Simulation summary

We ran DFT-PBE on Al6GaAs6P (R3m, #160) and found that its unit-cell volume (hexagonal axes, Z = 3) is 972.9 Å³. We ran DFT-PBEsol on CeSnO4 (P4/mmm) and found that its cell volume is 73.07 Å³ and its number of formula units Z is 1.